According to DFT-PBEsol, NbRu2Pt [P4/mmm, tetragonal] has a volume of the unit cell of 58.11 Å³ and a number of atoms in the cell of 4. At the SevenNet-0 (machine-learned potential) level, SnSrHf2O6 [P4/mmm, tetragonal] shows a volume of the unit cell of 142.0 Å³ and a number of formula units Z of 1.